First-principles data

Task: estimate the r²SCAN+rVV10 with HSE06 band edges result for P2/c GdTaO4(001) on I-4 Cu2ZnSnS4(001), fit 3 (remark: 4f levels left out).
Answer: valence-band edge of GdTaO4 above that of Cu2ZnSnS4 -3.09 eV and conduction-band edge of GdTaO4 above that of Cu2ZnSnS4 1.18 eV

Q: What does r²SCAN give for the (231) surface of orthorhombic B6Co6CrMn4V [Amm2, #38]?
A: The surface energy per unit area is 2.8 J/m^2.

Q: What does r²SCAN give for the (010) surface of orthorhombic Ga2PdTm [Cmcm, #63] (Pd termination above 2 Ga)?
A: The electron work function is 4.5 eV.

Task: estimate the PBEsol result for Cs2K2OIBr [I4mm].
Answer: lowest optical phonon frequency at Γ (imaginary shown as negative) 32.65 cm⁻¹, average ε_∞ 3.041 and long-wavelength refractive index n_∞ averaged over polarisation directions 1.744

Task: estimate the r²SCAN+rVV10 result for rhombohedral BiCsSe2 [R-3m, #166].
Answer: energy above the convex hull 0.0 meV/atom, cohesive energy of the solid 3.11 eV atom⁻¹, calculated density 6.19 g/cm³ and energy of formation including the spin-orbit interaction -0.848 eV atom⁻¹

Q: What does r²SCAN give for orthorhombic Ni4Pd5 [Immm, #71]?
A: The magnetic moment on the nickel atom is 1.05 μB.

Task: estimate the r²SCAN+U result for orthorhombic BaFeO5Sr2 [Immm, #71] (remark: has imaginary modes).
Answer: wavenumber of the most imaginary phonon mode -259 cm⁻¹

Q: What does r²SCAN+rVV10 with HSE06 band edges give for CaSe(100) on top of Sb2Se3(100)?
A: The valence-band edge of CaSe above that of Sb2Se3 is 0.342 eV and the conduction-band edge of CaSe above that of Sb2Se3 is 1.85 eV.